Calculated properties

Sc2CI2 (P-3m1, no. 164) / r²SCAN+rVV10 / barrier height for layer gliding 1.13 meV/Å^2 / interlayer sliding barrier (at the harder gap if there are two) 1.13 meV/Å^2
BiNi2Te2 (P63/mmc) / r²SCAN+rVV10 / barrier height for layer gliding 6.23 meV/Å^2 / interlayer sliding barrier (at the harder gap if there are two) 6.23 meV/Å^2
ZrSe3 (P21/m, no. 11) / r²SCAN+rVV10 / barrier height for layer gliding 2.55 meV/Å^2 / interlayer sliding barrier (at the harder gap if there are two) 2.55 meV/Å^2
Ta2Te3 (C2/m, no. 12) / r²SCAN+rVV10 / barrier height for layer gliding 2.24 meV/Å^2 / interlayer sliding barrier (at the harder gap if there are two) 2.24 meV/Å^2
hexagonal GeSe / optB86b-vdW / barrier height for layer gliding 1.55 meV/Å^2 / interlayer sliding barrier (at the harder gap if there are two) 25.10 meV/Å^2
H6Si2C2O3 (P321, no. 150) / r²SCAN+rVV10 / barrier height for layer gliding 0.30 meV/Å^2 / interlayer sliding barrier (at the harder gap if there are two) 0.30 meV/Å^2
Nb2WSe2S4 (Cm, no. 8) / rev-vdW-DF2 / barrier height for layer gliding 2.24 meV/Å^2 / interlayer sliding barrier (at the harder gap if there are two) 2.24 meV/Å^2
MgZnP2Se6 (P21) / r²SCAN+rVV10 / barrier height for layer gliding 1.33 meV/Å^2